According to r²SCAN, orthorhombic Cs4 Na1 Np3 O12 in Immm, No. 71 has a net magnetic moment μ of 0.00 μB per atom. At the r²SCAN level, hexagonal O1 Sc3 in P6<sub>3</sub>22, No. 182 shows a net magnetic moment μ of 0.00 μB per atom. At the r2SCAN+U level, monoclinic Fe1 O6 Sr1 Te2 in C2/c, No. 15 shows a net magnetic moment μ of 0.00 μB per atom. According to r2SCAN+U, orthorhombic Ag1 Ni1 O4 Pt1 in Imma, No. 74 has a net magnetic moment μ of 0.14 μB per atom. At the r²SCAN level, tetragonal Ba11 O24 Os4 in I4<sub>1</sub>/a, No. 88 shows a net magnetic moment μ of 0.00 μB per atom. At the r²SCAN level, AuGaZrO4 in C2/c shows a net magnetic moment μ of 0.00 μB per atom. According to HSE06, tetragonal Co1 Pd2 Zn1 in P4mm, No. 99 has a net magnetic moment μ of 0.61 μB per atom. At the r²SCAN level, orthorhombic Au1 Sc3 Zn1 in Cmcm, No. 63 shows a net magnetic moment μ of 0.00 μB per atom. At the r2SCAN+U+rVV10 level, KCu3P3O8F6 in C2/c (remark: the magnetic order is undecided) shows a net magnetic moment μ of 0.14 μB per atom. According to WC, tetragonal Ir1 Mn1 in P4/mmm, No. 123 (+3.6% shear strain between [110] and [001]) has a net magnetic moment μ of 0.00 μB per atom. According to r2SCAN+U, orthorhombic O8 Ta1 V3 in Immm, No. 71 has a net magnetic moment μ of 0.33 μB per atom. According to r²SCAN, Ti4Pd3Pt in Pmmm has a net magnetic moment μ of 0.35 μB per atom. According to r2SCAN+rVV10, PuO2(SeO3) in P21/m has a net magnetic moment μ of 0.29 μB per atom. According to HSE06, tetragonal Co1 Ni1 S2 in P-4m2, No. 115 (+1.5% uniaxial strain along [100], other dimensions held) has a net magnetic moment μ of 0.25 μB per atom. At the r²SCAN level, La2NiIr3Ge4 in P-4m2 shows a net magnetic moment μ of 0.00 μB per atom. At the r2SCAN+rVV10 level, Zr2WO7 in P21/c shows a net magnetic moment μ of 0.00 μB per atom. At the HSE06 level, trigonal As1 N1 O1 Th2 in P3m1, No. 156 shows a net magnetic moment μ of 0.00 μB per atom. According to r2SCAN+rVV10, K2NbBr4F2 in C2/m has a net magnetic moment μ of 0.00 μB per atom. At the r2SCAN+rVV10 level, trigonal Cr1 Pd1 Se3 in P-3, No. 147 shows a net magnetic moment μ of 0.00 μB per atom. According to WC, rhombohedral Fe3 Zn1 in R-3m, No. 166 (spins ferromagnetic) has a net magnetic moment μ of 1.89 μB per atom. At the r²SCAN level, TlPd2Te3 in P-3m1 shows a net magnetic moment μ of 0.00 μB per atom. At the r²SCAN level, orthorhombic B16 Cr3 V7 in Pmm2, No. 25 shows a net magnetic moment μ of 0.00 μB per atom. At the r²SCAN level, K2UO4 in I4/mmm shows a net magnetic moment μ of 0.00 μB per atom. At the HSE06 level, rhombohedral Ag1 Co3 Nb1 Ni1 in R3m, No. 160 shows a net magnetic moment μ of 0.88 μB per atom.